Within PBEsol, Zr6MoTi2N3 (space group C2/m) is found to have a conventional cell volume of 393.0 Å³ and a number of atoms in the cell of 24.

Within r2SCAN, α-gadolinium disilicate is found to have a conventional cell volume (44 atoms) of 542.5 Å³.

Within PBE0, zircon-type neodymium chromate(V) is found to have a cell volume V of 342.5 Å³, a number of formula units Z of 4 and a volume per atom of 14.27 Å³.

Within r2SCAN, Fe2Sr3O4Cl2 (space group I4/mmm) is found to have a conventional cell volume (Z = 2) of 354.0 Å³.

Pt2SnTiS8 (space group C2/m) was studied in GFN1-xTB (tight binding) (remark: doubtful: it relaxed to a cell whose proportions differ from the given one's by over 8%), where its unit cell volume equals 456.4 Å³ and its number of formula units Z equals 2.

monoclinic arsenic(III) telluride was studied in LDA, where its unit-cell volume equals 531.2 Å³ and its number of formula units Z equals 4.

ScYLi2I8 (space group C2/m) was studied in HSE06+D3, where its unit cell volume equals 887.4 Å³, its number of atoms in the cell equals 24 and its volume per atom equals 36.98 Å³.

Within LDA, CdPb2SnTe4 (space group P2/m) is found to have a unit-cell volume (Z = 1) of 244.8 Å³.

Within PET-OMAD-S+D3(BJ) (machine-learned potential), GaInSe2 (space group P6_3mc) is found to have a unit cell volume of 201.1 Å³ and a number of formula units Z of 2.

K2BiSbO6 (space group R3) was studied in MACE-MPA-0 (machine-learned potential), where its unit cell volume (hexagonal axes, Z = 3) equals 505.8 Å³.

Cu2Ta4O11 (space group C2/c) was studied in r2SCAN, where its cell volume V equals 835.0 Å³, its number of formula units Z equals 4 and its volume per atom equals 12.28 Å³.

Within HSE06, ordered Ba0.5Sr0.5Mg (space group P4/mmm) is found to have a unit cell volume of 158.9 Å³ and a number of atoms in the cell of 4.